{"compound": "Al5AuMoTi", "space_group": "Pmm2", "method": "r²SCAN", "unit cell volume (8 atoms) [Å³]": 123.4, "volume per atom [Å³]": 15.42}
{"compound": "SnRh2Cd", "space_group": "Fm-3m", "method": "HISS", "unit cell volume (16 atoms) [Å³]": 255.8}
{"compound": "Cd2RhV5", "space_group": "P-4m2", "method": "MACE-MPA-0 (machine-learned potential)", "unit cell volume [Å³]": 121.4, "number of formula units Z": 1}
{"compound": "Sr2RuSnO6", "space_group": "P4/mmm", "method": "vdW-DF-cx", "remark": "doubtful", "unit cell volume [Å³]": 129.1, "number of atoms in the cell": 10}